Calculated properties

1. Ti6InSb (Pm-3): r²SCAN cell volume per atom 18.2 Å³ per atom
2. MnMgO2 (Pmmn, orthorhombic): r2SCAN+U cell volume per atom 10.2 Å³ per atom
3. VMgNaO4 (Cmcm, orthorhombic): PET-OMAD-S (machine-learned potential) cell volume per atom 11.9 Å³ per atom
4. InSc3N4 (Pm-3m, cubic), +1% biaxial strain parallel to (001): GGA-PBEsol cell volume per atom 11.7 Å³ per atom